{"formula": "cubic YAg₃Ni₄O₁₂", "sg": "Im3̄", "xc": "r2SCAN+U", "crystal density [g/cm^3]": 6.96}
{"formula": "orthorhombic SrLaTi₂O₅F", "sg": "Pmc2₁", "xc": "DFT-r2SCAN", "crystal density [g/cm^3]": 5.55, "ΔE vs. competing phases [meV/atom]": 92, "cohesion energy [eV atom⁻¹]": 6.48, "Fermi-level density of states [per eV per atom]": 0.10}
{"formula": "amorphous Si₀.₇₆B₀.₂₄O₁.₈₈", "xc": "r2SCAN+rVV10", "remark": "a learned potential made the glass", "mass per unit volume [g/cm^3]": 2.165, "Young modulus [GPa]": 59.355, "average cation coordination": 3.765, "average bond length [angstrom]": 1.573, "formation energy relative to the pure elements [eV atom⁻¹]": -2.867}
{"formula": "triclinic Au₂SnMoS₆", "sg": "P1", "xc": "r2SCAN+rVV10", "crystal density [g/cm^3]": 5.87, "ΔE vs. competing phases [meV/atom]": 46, "cohesion energy [eV atom⁻¹]": 4.00}
{"formula": "triclinic Cu₂Zn₃(AsO₄)₃", "sg": "P1̄", "xc": "r2SCAN+U", "crystal density [g/cm^3]": 4.58}
{"formula": "orthorhombic Mn₂Ni₂SiAs", "sg": "Pmc2₁", "xc": "DFT-r2SCAN", "crystal density [g/cm^3]": 7.08, "ΔE vs. competing phases [meV/atom]": 41, "cohesion energy [eV atom⁻¹]": 4.34, "Fermi-level density of states [per eV per atom]": 0.25}
{"formula": "rhombohedral NiGe(BO₃)₂", "sg": "R3̄", "xc": "r2SCAN+U", "crystal density [g/cm^3]": 4.82, "ΔE vs. competing phases [meV/atom]": -12}
{"formula": "TiTeF8", "sg": "P21/c", "xc": "r2SCAN+rVV10", "crystal density [g/cm^3]": 3.95, "ΔE vs. competing phases [meV/atom]": -14, "cohesion energy [eV atom⁻¹]": 4.43}
{"formula": "orthorhombic PbInSeI", "sg": "Pmn2₁", "xc": "r2SCAN+rVV10", "crystal density [g/cm^3]": 6.78, "ΔE vs. competing phases [meV/atom]": 58, "cohesion energy [eV atom⁻¹]": 3.00}
{"formula": "orthorhombic AgHf₂O₃(BO₃)", "sg": "Pbca", "xc": "DFT-r2SCAN", "crystal density [g/cm^3]": 8.36, "ΔE vs. competing phases [meV/atom]": 48, "cohesion energy [eV atom⁻¹]": 6.79}
{"formula": "monoclinic BaPd₂S₄", "sg": "P2₁/m", "xc": "r2SCAN+rVV10", "crystal density [g/cm^3]": 5.16, "ΔE vs. competing phases [meV/atom]": -19, "cohesion energy [eV atom⁻¹]": 4.34}
{"formula": "hexagonal Li₂Cu", "sg": "P6/mmm", "xc": "DFT-r2SCAN", "crystal density [g/cm^3]": 3.15, "ΔE vs. competing phases [meV/atom]": 63, "cohesion energy [eV atom⁻¹]": 2.31, "Fermi-level density of states [per eV per atom]": 0.35}
{"formula": "amorphous silicon magnesium oxynitride (Mg/(Si+Mg) = 0.23, N/(N+O) = 0.32)", "xc": "r2SCAN+rVV10", "remark": "a learned potential made the glass", "volumetric mass density [g/cm^3]": 2.77}
{"formula": "hexagonal YPt₂Pb", "sg": "P6₃/mmc", "xc": "DFT-r2SCAN", "crystal density [g/cm^3]": 13.51, "mean NN distance [angstrom]": 2.865, "lattice parameter along the a axis [angstrom]": 4.639, "lattice constant c [angstrom]": 9.048, "⟨d_NN⟩ (Pb site, 6-fold coordination) [angstrom]": 2.811}
{"formula": "GdFeO3-type LaTiO₃", "xc": "r2SCAN+U", "crystal density [g/cm^3]": 6.18, "ΔE vs. competing phases [meV/atom]": -69}
{"formula": "Zn16TcSi15O48", "sg": "P1", "xc": "PBE0", "crystal density [g/cm^3]": 3.47, "ΔE vs. competing phases [meV/atom]": 69}
{"formula": "Fe3Co2In3", "sg": "R3m", "xc": "DFT-r2SCAN", "crystal density [g/cm^3]": 8.88, "ΔE vs. competing phases [meV/atom]": 350, "cohesion energy [eV atom⁻¹]": 3.60, "Fermi-level density of states [per eV per atom]": 0.55}
{"formula": "cubic MgNi₂Al", "sg": "Fm3̄m", "xc": "DFT-r2SCAN", "crystal density [g/cm^3]": 5.595, "mean NN distance [angstrom]": 2.533, "lattice parameter along the a axis [angstrom]": 5.851, "⟨d_NN⟩ (Ni site, 8-fold coordination) [angstrom]": 2.533}
{"formula": "monoclinic Hf₆V₂Ge", "sg": "C2/m", "xc": "DFT-r2SCAN", "crystal density [g/cm^3]": 11.57, "ΔE vs. competing phases [meV/atom]": 64, "cohesion energy [eV atom⁻¹]": 5.89, "Fermi-level density of states [per eV per atom]": 0.80}
{"formula": "orthorhombic CrPt₂", "sg": "Cmmm", "xc": "DFT-r2SCAN", "crystal density [g/cm^3]": 16.66, "ΔE vs. competing phases [meV/atom]": 25, "cohesion energy [eV atom⁻¹]": 5.34, "Fermi-level density of states [per eV per atom]": 0.66}
{"formula": "BaSrTaN3", "sg": "C2/c", "xc": "DFT-r2SCAN", "remark": "elastically unstable", "crystal density [g/cm^3]": 7.07}
{"formula": "Ti2Ge", "sg": "P-62m", "xc": "DFT-r2SCAN", "crystal density [g/cm^3]": 5.74, "cohesion energy [eV atom⁻¹]": 5.09, "Fermi-level density of states [per eV per atom]": 0.545}
{"formula": "orthorhombic SrMg₂Cu", "sg": "Cmcm", "xc": "DFT-r2SCAN", "crystal density [g/cm^3]": 3.284, "mean NN distance [angstrom]": 2.873, "lattice parameter along the a axis [angstrom]": 4.321, "b-axis lattice constant [angstrom]": 11.31, "lattice constant c [angstrom]": 8.272, "Cu–neighbour distance averaged over the 9 closest atoms [angstrom]": 2.942}
{"formula": "triclinic Ag₂RhSiSe₅", "sg": "P1̄", "xc": "r2SCAN+rVV10", "crystal density [g/cm^3]": 6.00, "ΔE vs. competing phases [meV/atom]": 145, "cohesion energy [eV atom⁻¹]": 3.64}
{"formula": "monoclinic CdZnSiO₄", "sg": "P2/m", "xc": "DFT-r2SCAN", "crystal density [g/cm^3]": 6.398, "mean NN distance [angstrom]": 1.894, "lattice parameter along the a axis [angstrom]": 5.194, "b-axis lattice constant [angstrom]": 2.831, "lattice constant c [angstrom]": 9.530, "angle β between the conventional lattice vectors a and c [deg]": 91.62}
{"formula": "orthorhombic CsRb₂Pd₄Sn₂", "sg": "Fmm2", "xc": "r2SCAN+rVV10", "crystal density [g/cm^3]": 4.81, "ΔE vs. competing phases [meV/atom]": 57, "cohesion energy [eV atom⁻¹]": 3.34, "Fermi-level density of states [per eV per atom]": 0.55}
{"formula": "amorphous silicon magnesium oxynitride (Mg/(Si+Mg) = 0.31, N/(N+O) = 0.39)", "xc": "r2SCAN+rVV10", "remark": "a learned potential made the glass", "mass per unit volume [g/cm^3]": 2.766, "Young modulus [GPa]": 131.390, "average cation coordination": 4.243, "average bond length [angstrom]": 1.817, "formation energy relative to the pure elements [eV atom⁻¹]": -2.197}
{"formula": "tetragonal CoPd₃", "sg": "P4/nmm", "xc": "DFT-PBEsol", "crystal density [g/cm^3]": 11.57, "mean NN distance [angstrom]": 2.591, "lattice parameter along the a axis [angstrom]": 2.679, "lattice constant c [angstrom]": 15.13, "⟨d_NN⟩ (Pd site, 12-fold coordination) [angstrom]": 2.719}
{"formula": "monoclinic Cu₅O₄F", "sg": "P2₁", "xc": "DFT-r2SCAN", "crystal density [g/cm^3]": 6.01, "ΔE vs. competing phases [meV/atom]": 40, "cohesion energy [eV atom⁻¹]": 4.02}
{"formula": "triclinic Zr₄Co₃RuSi₄", "sg": "P1̄", "xc": "DFT-r2SCAN", "crystal density [g/cm^3]": 6.946, "mean NN distance [angstrom]": 2.451, "lattice parameter along the a axis [angstrom]": 5.186, "b-axis lattice constant [angstrom]": 6.327, "lattice constant c [angstrom]": 6.327, "Co–neighbour distance averaged over the 6 closest atoms [angstrom]": 2.430}
{"formula": "orthorhombic NbTcCo", "sg": "Imma", "xc": "DFT-r2SCAN", "crystal density [g/cm^3]": 9.53, "ΔE vs. competing phases [meV/atom]": 166, "cohesion energy [eV atom⁻¹]": 5.92, "Fermi-level density of states [per eV per atom]": 0.67}
{"formula": "spinel Mn₂TiO₄", "sg": "Fd3̄m", "xc": "r2SCAN+U", "crystal density [g/cm^3]": 4.53, "experimental value": "density = 4.49 g/cm³ (β, cubic spinel, X-ray density)"}